triclinic Zn₂In₂GaGe in P1̄, P1̄ ordering, 67% unlike pairs by SOGGA => mean density of states in a window of roughly ±0.4 eV centred on EF 0.361 states/eV per atom